Formula, Space group, Case, Method, Remark, Result
YAgAu, Cmcm, -, r²SCAN, -, nearest-neighbour Ag–Ag distance 2.94 angstrom; shortest Y–Au bond length 2.96 angstrom
ordered Cd0.125Zn0.875Te, No. 156, -, PBEsol, doubtful, "orientationally averaged electronic relative permittivity εr,∞ 8.795; average κL at room temperature 7.169 W m⁻¹ K⁻¹; κph(300 K) perpendicular to the c axis 7.827 W m⁻¹ K⁻¹; c-axis lattice thermal conductivity at room temperature 5.855 W m⁻¹ K⁻¹; average κL at room temperature (isotopically pure) 7.385 W m⁻¹ K⁻¹; zero-frequency electronic refractive index (directional average) 2.966"
Fm-3m SrO(100) on a Fm-3m Cs2TeBr6(100) substrate, -, -, r2SCAN+rVV10 with HSE06 band edges, -, valence-band edge of SrO above that of Cs2TeBr6 0.51 eV; conduction-band edge of SrO above that of Cs2TeBr6 2.85 eV
ordered Ba0.5Sr0.5HCl, No. 99, -, r²SCAN, -, avg. Bader vol. (Ba) 25.2 Å3; avg. Bader vol. (Sr) 19.1 Å3; avg. Bader vol. (H) 11.9 Å3; avg. Bader vol. (Cl) 30.4 Å3
GaAlN2, I-42d, electrons, r2SCAN + SOC, -, maximum PF/τ at room temperature 2.1 ×10¹⁰ W/(m K² s); maximum PF/τ at 600 K 9.5 ×10¹⁰ W/(m K² s); maximum PF/τ at 900 K 23 ×10¹⁰ W/(m K² s)
La2ZrO5, Pnma, holes, r2SCAN + SOC, -, 900 K Seebeck coefficient when doped to 1e+18 carriers per cubic centimeter 808 μV/K; 900 K Seebeck coefficient when doped to 1e+19 carriers per cubic centimeter 610 μV/K; 900 K Seebeck coefficient when doped to 1e+20 carriers per cubic centimeter 412 μV/K; 900 K Seebeck coefficient when doped to 1e+21 carriers per cubic centimeter 216 μV/K
Sn3Rh7, No. 12, at 3 GPa, revTPSS, -, density of electronic states g(E) within roughly 0.2 eV on either side of the Fermi level 0.604 states/eV per atom
VSeBr, No. 11, at 6 GPa, HISS, -, computed energy band gap 1.1 eV